Q: What does r²SCAN give for Ba2Pt4AuIn3 (space group P-4m2)?
A: The average volume of barium atoms by Bader partitioning is 25.6 Å³, the average volume of platinum atoms by Bader partitioning is 26.8 Å³, the average volume of gold atoms by Bader partitioning is 23.9 Å³ and the average volume of indium atoms by Bader partitioning is 19.5 Å³.

Q: What does r²SCAN+U give for Rb2GaNp3O12 (space group C2/m, No. 12)?
A: The average volume of rubidium atoms by Bader partitioning is 31.0 Å³, the average volume of gallium atoms by Bader partitioning is 6.9 Å³, the average volume of neptunium atoms by Bader partitioning is 13.8 Å³ and the average volume of oxygen atoms by Bader partitioning is 16.1 Å³.

Q: What does r²SCAN give for Sc2HfZrP4 (space group P2/m)?
A: The average volume of scandium atoms by Bader partitioning is 10.5 Å³, the average volume of hafnium atoms by Bader partitioning is 13.3 Å³, the average volume of zirconium atoms by Bader partitioning is 13.4 Å³ and the average volume of phosphorus atoms by Bader partitioning is 24.9 Å³.

Task: estimate the r²SCAN result for Co2NiPdAl4 (space group R-3m, No. 166).
Answer: average volume of cobalt atoms by Bader partitioning 17.3 Å³, average volume of nickel atoms by Bader partitioning 18.4 Å³, average volume of palladium atoms by Bader partitioning 22.7 Å³ and average volume of aluminum atoms by Bader partitioning 5.8 Å³

Task: estimate the r²SCAN result for Ba2MgPt4Ge3 (space group P-4m2, No. 115).
Answer: average volume of barium atoms by Bader partitioning 23.9 Å³, average volume of magnesium atoms by Bader partitioning 6.4 Å³, average volume of platinum atoms by Bader partitioning 26.3 Å³ and average volume of germanium atoms by Bader partitioning 17.4 Å³

Task: estimate the r²SCAN result for Zr5Bi3S (space group P6_3/mcm, No. 193).
Answer: average volume of zirconium atoms by Bader partitioning 17.1 Å³, average volume of bismuth atoms by Bader partitioning 31.3 Å³ and average volume of sulfur atoms by Bader partitioning 20.0 Å³

Task: estimate the r²SCAN result for La2Au4Zn3In (space group P-4m2, No. 115).
Answer: average volume of lanthanum atoms by Bader partitioning 23.0 Å³, average volume of gold atoms by Bader partitioning 26.0 Å³, average volume of zinc atoms by Bader partitioning 15.0 Å³ and average volume of indium atoms by Bader partitioning 20.4 Å³

Q: What does r²SCAN+rVV10 give for C8H10O8P2U (space group P2_1/c, No. 14)?
A: The average volume of uranium atoms by Bader partitioning is 15.0 Å³, the average volume of hydrogen atoms by Bader partitioning is 5.3 Å³, the average volume of carbon atoms by Bader partitioning is 10.8 Å³, the average volume of phosphorus atoms by Bader partitioning is 3.5 Å³ and the average volume of oxygen atoms by Bader partitioning is 17.6 Å³.

Q: What does r²SCAN give for MnRh5Al4 (space group P4/mmm, No. 123)?
A: The average volume of manganese atoms by Bader partitioning is 10.5 Å³, the average volume of rhodium atoms by Bader partitioning is 20.6 Å³ and the average volume of aluminum atoms by Bader partitioning is 5.1 Å³.

Task: estimate the r²SCAN result for Mg2TiRh4Ge (space group P4/mmm).
Answer: average volume of magnesium atoms by Bader partitioning 4.8 Å³, average volume of titanium atoms by Bader partitioning 9.4 Å³, average volume of rhodium atoms by Bader partitioning 20.1 Å³ and average volume of germanium atoms by Bader partitioning 14.0 Å³

Task: estimate the r²SCAN result for La2InAl (space group Imm2).
Answer: average volume of lanthanum atoms by Bader partitioning 26.6 Å³, average volume of indium atoms by Bader partitioning 33.5 Å³ and average volume of aluminum atoms by Bader partitioning 28.0 Å³

Task: estimate the r²SCAN result for La2Pd2Ag3 (space group C2/m, No. 12).
Answer: average volume of lanthanum atoms by Bader partitioning 22.3 Å³, average volume of palladium atoms by Bader partitioning 22.8 Å³ and average volume of silver atoms by Bader partitioning 21.5 Å³

Task: estimate the r²SCAN result for Sc3V2Si3 (space group P6_3/mcm, No. 193).
Answer: average volume of scandium atoms by Bader partitioning 11.9 Å³, average volume of vanadium atoms by Bader partitioning 12.2 Å³ and average volume of silicon atoms by Bader partitioning 23.3 Å³

Q: What does r²SCAN+rVV10 give for LaYBiTe (space group R3m, No. 160)?
A: The average volume of lanthanum atoms by Bader partitioning is 24.8 Å³, the average volume of yttrium atoms by Bader partitioning is 17.6 Å³, the average volume of bismuth atoms by Bader partitioning is 44.7 Å³ and the average volume of tellurium atoms by Bader partitioning is 42.9 Å³.

Q: What does r²SCAN+rVV10 give for Np2O5Cl4 (space group P-1, No. 2)?
A: The average volume of neptunium atoms by Bader partitioning is 14.8 Å³, the average volume of oxygen atoms by Bader partitioning is 16.5 Å³ and the average volume of chlorine atoms by Bader partitioning is 30.7 Å³.

Task: estimate the r²SCAN result for Ti5CuSn3 (space group P63/mcm).
Answer: average volume of titanium atoms by Bader partitioning 12.2 Å³, average volume of copper atoms by Bader partitioning 17.3 Å³ and average volume of tin atoms by Bader partitioning 27.5 Å³